Q: What does r2SCAN+DMFT at 600 K with no U on the anions give for La7Ti8O24 (R32, rhombohedral) (double counting: following, bands: r2scan, kelvin: 600, wavelength: 633)?
A: The band gap in the paramagnetic state (DMFT optics) is 0.0 eV, the R(633 nm) from DMFT is 8 %, the optical absorption coefficient α at λ = 633 nm (DMFT) is 6.1 per μm, the DMFT optical spectral weight below 0.5 eV relative to band theory is 74 %, the DMFT solar absorptance of a flat metal surface is 79 % and the DMFT luminous transmittance of a 10 nm thick film is 88 %.